First-principles data

Within r²SCAN, C40 NbGe2 is found to have a specific heat capacity at 300 K of 0.303 J g⁻¹ K⁻¹ and an electronic heat capacity of 0.9 J/(mol K).
Ni3PdSi4 (P21/m) was studied in r²SCAN, where its specific heat capacity at 300 K equals 0.458 J g⁻¹ K⁻¹ and its electronic heat capacity equals 1.6 J/(mol K).
Within r²SCAN, Heusler LaCu2In is found to have a specific heat capacity at 300 K of 0.273 J g⁻¹ K⁻¹ and an electronic heat capacity of 1.2 J/(mol K).
Within r²SCAN, RhSi (Pnma) is found to have a specific heat capacity at 300 K of 0.343 J g⁻¹ K⁻¹ and an electronic heat capacity of 0.4 J/(mol K).
α-Ga was studied in r²SCAN, where its specific heat capacity at 300 K equals 0.355 J g⁻¹ K⁻¹ and its electronic heat capacity equals 0.1 J/(mol K).
Within r²SCAN, MnCu7 (Fm-3m, no. 225) is found to have a specific heat capacity at 300 K of 0.392 J g⁻¹ K⁻¹ and an electronic heat capacity of 1.6 J/(mol K).
Within r²SCAN, orthorhombic MnAl6 is found to have a specific heat capacity at 300 K of 0.736 J g⁻¹ K⁻¹ and an electronic heat capacity of 1.4 J/(mol K).
Within r²SCAN, hexagonal WC (P-6m2) is found to have a specific heat capacity at 300 K of 0.181 J g⁻¹ K⁻¹ and an electronic heat capacity of 0.2 J/(mol K).
Within r²SCAN, Ti3SiC2 (P63/mmc) is found to have a specific heat capacity at 300 K of 0.581 J g⁻¹ K⁻¹ and an electronic heat capacity of 1.2 J/(mol K).
Within r²SCAN, A15 Mo3Ge (Pm-3n, no. 223) is found to have a specific heat capacity at 300 K of 0.263 J g⁻¹ K⁻¹ and an electronic heat capacity of 1.6 J/(mol K).
Within r²SCAN, LaRhIn (P-62m, no. 189) is found to have a specific heat capacity at 300 K of 0.216 J g⁻¹ K⁻¹ and an electronic heat capacity of 1.5 J/(mol K).
Within r²SCAN, Zr3Al4C6 (R-3m, no. 166) is found to have a specific heat capacity at 300 K of 0.515 J g⁻¹ K⁻¹ and an electronic heat capacity of 1 J/(mol K).
Within r²SCAN, fcc Ca (Fm-3m, no. 225) is found to have a specific heat capacity at 300 K of 0.637 J g⁻¹ K⁻¹ and an electronic heat capacity of 0.8 J/(mol K).
Y6Pt13Al4 (Im-3m, no. 229) was studied in r²SCAN, where its specific heat capacity at 300 K equals 0.176 J g⁻¹ K⁻¹ and its electronic heat capacity equals 5 J/(mol K).
Zr2Al4C5 (R-3m) was studied in r²SCAN, where its specific heat capacity at 300 K equals 0.559 J g⁻¹ K⁻¹ and its electronic heat capacity equals 1 J/(mol K).
Cu3Sn (P63/mmc, no. 194) was studied in r²SCAN, where its specific heat capacity at 300 K equals 0.326 J g⁻¹ K⁻¹ and its electronic heat capacity equals 0.8 J/(mol K).
Within r²SCAN, YNiIn2 (Cmcm, no. 63) is found to have a specific heat capacity at 300 K of 0.264 J g⁻¹ K⁻¹ and an electronic heat capacity of 1.2 J/(mol K).
Within r²SCAN, Ta4N5 (I4/m, no. 87) is found to have a specific heat capacity at 300 K of 0.215 J g⁻¹ K⁻¹ and an electronic heat capacity of 0.9 J/(mol K).
orthorhombic Ti3Sn was studied in r²SCAN, where its specific heat capacity at 300 K equals 0.370 J g⁻¹ K⁻¹ and its electronic heat capacity equals 2.4 J/(mol K).
MgPt5As (P4/mmm, no. 123) was studied in r²SCAN, where its specific heat capacity at 300 K equals 0.160 J g⁻¹ K⁻¹ and its electronic heat capacity equals 2.1 J/(mol K).
Within r²SCAN, Nb7B6C3 (Cmmm, no. 65) is found to have a specific heat capacity at 300 K of 0.379 J g⁻¹ K⁻¹ and an electronic heat capacity of 2 J/(mol K).
Within r²SCAN, Ta3Sn (Pm-3n) is found to have a specific heat capacity at 300 K of 0.152 J g⁻¹ K⁻¹ and an electronic heat capacity of 2.8 J/(mol K).
Hf2S (P63/mmc, no. 194) was studied in r²SCAN, where its specific heat capacity at 300 K equals 0.182 J g⁻¹ K⁻¹ and its electronic heat capacity equals 0.9 J/(mol K).
white tin (Sn) was studied in r²SCAN, where its specific heat capacity at 300 K equals 0.219 J g⁻¹ K⁻¹ and its electronic heat capacity equals 0.3 J/(mol K).
ordered W0.875Mo0.125 (Im-3m, no. 229) was studied in r²SCAN, where its specific heat capacity at 300 K equals 0.139 J g⁻¹ K⁻¹ and its electronic heat capacity equals 0.4 J/(mol K).
Within r²SCAN, Sc6Ru7Al16 (Fm-3m, no. 225) is found to have a specific heat capacity at 300 K of 0.472 J g⁻¹ K⁻¹ and an electronic heat capacity of 12 J/(mol K).
Within r²SCAN, Zr3AlC2 MAX phase (P63/mmc, no. 194) is found to have a specific heat capacity at 300 K of 0.380 J g⁻¹ K⁻¹ and an electronic heat capacity of 1.2 J/(mol K).
Within r²SCAN, CrB-type TaB is found to have a specific heat capacity at 300 K of 0.197 J g⁻¹ K⁻¹ and an electronic heat capacity of 0.2 J/(mol K).
Within r²SCAN, SrPd2P2 (I4/mmm) is found to have a specific heat capacity at 300 K of 0.342 J g⁻¹ K⁻¹ and an electronic heat capacity of 1.5 J/(mol K).
Within r²SCAN, FeB (Cmcm, no. 63) is found to have a specific heat capacity at 300 K of 0.554 J g⁻¹ K⁻¹ and an electronic heat capacity of 0.6 J/(mol K).
W6Co6C (Fd-3m, no. 227) was studied in r²SCAN, where its specific heat capacity at 300 K equals 0.206 J g⁻¹ K⁻¹ and its electronic heat capacity equals 8 J/(mol K).
Ti3Co20B6 (Fm-3m) was studied in r²SCAN, where its specific heat capacity at 300 K equals 0.458 J g⁻¹ K⁻¹ and its electronic heat capacity equals 14 J/(mol K).